DFT results

CaAu2Ge2 (space group I4/mmm) by r2SCAN meta-GGA → DOS at EF with SOC 0.48 per eV per atom
Ti3Mo2Al (space group P4/mmm) by r2SCAN meta-GGA (remark: metallic, and in good metals electrons carry most of the heat) → electronic contribution to the thermal conductivity at 300 K (Wiedemann–Franz law) 25 W m-1 K-1, B/G ratio 4.03, longitudinal sound velocity 5.67 km/s, shear sound velocity 2.45 km/s, average acoustic velocity 2.77 km/s, Debye temp. 327 K, amorphous limit of the lattice thermal conductivity 0.93 W m-1 K-1
C36H34O2 (space group P-1) by r2SCAN+rVV10 → C11 14.7 GPa, C12 8.3 GPa, C13 9.9 GPa, C22 28.6 GPa, C23 18.3 GPa, C33 26.5 GPa
BiTa3O9 (space group P2_1/m) by r2SCAN meta-GGA (remark: has imaginary modes) → high-frequency dielectric constant 5.51, refractive index 2.35, double refraction 0.149, sub-bandgap reflectance 0.162, clamped-ion polarisability 24.0 Å³ per formula unit, highest polar LO phonon frequency 934 cm^-1
MgTi2Ir3 (space group P4/mmm) by r2SCAN meta-GGA → average DOS within approximately ±0.2 eV of the Fermi level 0.521 states/eV per atom
ordered Mg0.5Hg0.5Te (space group I-42d), Mg vacancy defect (Vac_Mg) by r2SCAN+rVV10 with HSE06 band edges (remark: further charges may be stable) → transition level (+2/0) above Ev 0.32 eV, transition level (+2/0) below Ec 1.31 eV, acceptor ionization energy (0/-1) 0.64 eV, acceptor level (0/-1) below Ec 0.99 eV, double acceptor level (-1/-2) above Ev 0.64 eV, double acceptor level (-1/-2) below Ec 0.99 eV
Mg7Rh3 (space group C2/m) by r2SCAN meta-GGA → Im ε_inter at ħω = 0.5 eV 65, Im ε_inter at ħω = 0.75 eV 36, Im ε_inter at ħω = 1 eV 26, Im ε_inter at ħω = 1.25 eV 19, Im ε_inter at ħω = 1.5 eV 14, Im ε_inter at ħω = 2 eV 15
CaNbB4 (space group P6/mmm) by PBEsol+DMFT → maximum dynamically screened moment of a d shell in the paramagnetic state 0.044 μ_B, largest instantaneous d-shell magnetic moment 1.670 μ_B, quasiparticle mass renormalisation 1.029
C24H24MnN6O4 (space group P-1) by r2SCAN+rVV10 → band gap pressure coefficient -16.1 meV/GPa, computed bandgap volume deformation potential αV 0.24 eV, computed direct-gap volume deformation potential aV 0.12 eV, normalized volume derivative of the magnetic moment, (V/M)(dM/dV) 0.00, K 15.2 GPa
Gd3Si5 on Si(111), with segregated S by r2SCAN meta-GGA → interfacial energy -0.03 J/m²
TaVGe (space group P4/nmm) by HSE06 hybrid DFT → computed band gap 0.0 eV
TaPt9In2 (space group P4/mmm) by r2SCAN meta-GGA → PDOS(EF) of tantalum 5d orbitals per eV per atom of Ta 0.089, PDOS(EF) of platinum 5d orbitals per eV per atom of Pt 0.45, PDOS(EF) of indium 5s orbitals per eV per atom of In 0.032, PDOS(EF) of indium 5p orbitals per eV per atom of In 0.078